DFT results

Q: What does DFT (r2SCAN) give for Rb2K3AuO2Te (Pmm2)?
A: The volume of the unit cell (9 atoms) is 283.0 Å³.

Q: What does DFT (r2SCAN) give for Y3Pt2PdIn2Sn (Amm2)?
A: The cell volume (Z = 2) is 389.2 Å³.

Q: What does DFT (r2SCAN) give for Ti4C3 (C2/m)?
A: The unit cell volume is 161.4 Å³, the number of atoms in the cell is 14 and the volume per atom is 11.53 Å³.

Task: estimate the r2SCAN-L result for TiNb5W2Al4 (I4mm).
Answer: volume of the unit cell (Z = 2) 399.3 Å³ and volume per atom 16.64 Å³

Task: estimate the r2SCAN+U result for Ti2V9O12 (C2).
Answer: cell volume V 478.4 Å³ and number of formula units Z 2

Task: estimate the PET-MAD-S 1.6 (machine-learned potential) result for CdMg3SeTe3 (P3m1).
Answer: cell volume 257.3 Å³ and number of atoms in the cell 8

Q: What does r2SCAN+rVV10 give for AgAl4Si (P4/mmm)?
A: The conventional cell volume is 108.3 Å³ and the number of formula units Z is 1.

Q: What does DFT (LDA) give for ZrNi4Zn (F-43m)?
A: The cell volume is 290.2 Å³ and the number of formula units Z is 4.